Computed values

r2SCAN meta-GGA predicts that hexagonal Nb-Pt compound Nb5Pt3 (P63/mcm, no. 193) has a unit-cell volume of 279.7 Å³, a number of formula units Z of 2 and a volume per atom of 17.48 Å³.
HSE06 hybrid DFT gives monoclinic LuAsO4 (lutetium arsenate) (P21/c, no. 14) a conventional cell volume of 257.9 Å³, a number of formula units Z of 4 and a volume per atom of 10.75 Å³.
DFT (PBEsol) predicts that MgCd3TeS3 (Cm) has a unit cell volume of 420.6 Å³ and a number of formula units Z of 2.
r2SCAN meta-GGA gives KSn3SbTe5 (Cm) a cell volume V (20 atoms) of 689.6 Å³.
r2SCAN meta-GGA gives rhombohedral La-Sc-Zn compound LaSc2Zn9 (R-3m, no. 166) a unit cell volume (hexagonal axes) of 618.5 Å³ and a number of formula units Z of 3.
HSE06 hybrid DFT gives tetragonal Nb-Ni compound NbNi4 (I4/m, no. 87) a volume of the unit cell (Z = 2) of 116.8 Å³.
DFT (PBEsol) gives KLiBe2Sb2 (P-3m1) a unit cell volume of 128.5 Å³ and a number of atoms in the cell of 6.
r2SCAN+U+rVV10 predicts that CaFe2O4 (Cmcm) has a unit cell volume (28 atoms) of 297.4 Å³.
r2SCAN meta-GGA gives SrPb2Te3 (P-3m1) a unit cell volume (6 atoms) of 216.0 Å³.
r2SCAN+rVV10 gives trigonal Pb2SeBr2 (P-3m1, no. 164) a conventional cell volume (Z = 1) of 162.9 Å³ and a volume per atom of 32.58 Å³.
DFT-LDA predicts that hexagonal HfGe2 (hafnium digermanide) (P6222, no. 180) has a unit cell volume (Z = 3) of 151.5 Å³.
OFR2 gives CrSi2 (P4/mmm) (remark: not the ground state) a volume of the unit cell (3 atoms) of 40.31 Å³.
DFT (PBE) predicts that CuBiTe2 (P3m1) has a conventional cell volume (Z = 1) of 134.5 Å³.
r2SCAN meta-GGA predicts that Ba7Al10 (R-3m) has a cell volume V (hexagonal axes) of 1569 Å³ and a number of atoms in the cell of 51.
MACE-MPA-0 (machine-learned potential) predicts that OsAlO4 (P21/c) has a volume of the unit cell of 119.5 Å³, a number of atoms in the cell of 12 and a volume per atom of 9.962 Å³.
DFT (PBEsol) predicts that tetragonal BeCdSi2As4 (I-4, no. 82) has a volume of the conventional unit cell of 339.3 Å³ and a number of atoms in the cell of 16.
optB88-vdW predicts that rhombohedral Ba2PCl (R-3m, no. 166) has a unit cell volume (hexagonal axes) of 429.3 Å³ and a number of formula units Z of 3.
MACE-MPA-0 (machine-learned potential) predicts that monoclinic yttrium cobalt telluride Y3CoTe (P21/m, no. 11) has a volume of the conventional unit cell of 260.6 Å³ and a number of formula units Z of 2.
HSE06 hybrid DFT predicts that trigonal calcium bismuth oxide CaBi2O6 (P-31m, no. 162) has a unit cell volume of 132.8 Å³ and a number of formula units Z of 1.
DFT (PBE) gives Ba4Se3O (Pm-3m) a volume of the conventional unit cell (Z = 1) of 271.1 Å³.
MACE-MPA-0 (machine-learned potential) gives cubic palladium diselenide a unit cell volume (Z = 4) of 245.0 Å³ and a volume per atom of 20.42 Å³.
r2SCAN+rVV10 predicts that Sr8P5Se (I-4) has a unit cell volume (Z = 2) of 787.9 Å³ and a volume per atom of 28.14 Å³.
DFT (PBEsol) predicts that half-Heusler LiInSn has a volume of the conventional unit cell of 298.2 Å³ and a number of atoms in the cell of 12.
r2SCAN+U+rVV10 gives monoclinic cesium lithium copper bromide Cs2LiCu2Br6 (C2/m, no. 12) a volume of the conventional unit cell (Z = 2) of 659.1 Å³.